First-principles data

With r²SCAN + spin-orbit coupling, we obtain for NiPtRhZr in Pmmm, No. 47 a spin magnetisation of 0.12 T.
Calculations on Ag2Sn3Y2 in Cmcm, No. 63 with r²SCAN yield an interband ε2 (0.5 eV) of 47, an interband ε2 (0.75 eV) of 27, an interband ε2 (1 eV) of 23, an interband ε2 (1.25 eV) of 23, an interband ε2 (1.5 eV) of 25 and an interband ε2 (2 eV) of 23.
Calculations on K2Se6U2Zr in C2/m, No. 12 with r²SCAN+rVV10 yield a states at the Fermi level per eV per atom of its element (U 6d) of 0.061, a states at the Fermi level per eV per atom of its element (U 5f) of 0.35, a states at the Fermi level per eV per atom of its element (Zr 4d) of 0.12 and a states at the Fermi level per eV per atom of its element (Se 4p) of 0.025.
With r²SCAN, we obtain for BaCa2Mg2 in P4/mbm, No. 127 a field gradient Vzz (Ba) of 7.24 ×10²¹ V/m², a field gradient's asymmetry (Ba) of 0.00, a quadrupole coupling size (Ba) of 41.3 MHz, a highest NQR line (Ba) of 20.7 MHz, a field gradient Vzz (Ca) of 1.39 ×10²¹ V/m² and a field gradient's asymmetry (Ca) of 0.89.